r2SCAN meta-GGA gives IrOsNi (space group Imm2, orthorhombic) a unit cell volume (Z = 2) of 77.70 Å³ and a volume per atom of 12.95 Å³. DFT-LDA predicts that AlInNSb (space group P3m1, trigonal) has a unit cell volume of 82.52 Å³ and a number of atoms in the cell of 4. r2SCAN meta-GGA gives AlPd₆La₂ (space group P3̄m1, trigonal) a volume of the unit cell (Z = 1) of 170.9 Å³. Tersoff (force field) predicts that wurtzite GaAs (space group P63mc) has a unit-cell volume (4 atoms) of 90.31 Å³ and a volume per atom of 22.58 Å³. MACE-MPA-0 (machine-learned potential) predicts that MnZnS₂ (space group P3m1, trigonal) has a volume of the unit cell (8 atoms) of 169.3 Å³. DFT-LDA gives MnPtSb (space group I4̄m2, tetragonal) (remark: not the ground state) a cell volume (6 atoms) of 113.4 Å³. r2SCAN meta-GGA predicts that CuAcS₂ (space group P2₁/c, monoclinic) has a cell volume V of 380.6 Å³ and a number of atoms in the cell of 16. vdW-DF-C09 gives AgLiTl₂IBrCl₂ (space group Pmm2, orthorhombic) a volume of the conventional unit cell (Z = 1) of 229.4 Å³ and a volume per atom of 28.67 Å³.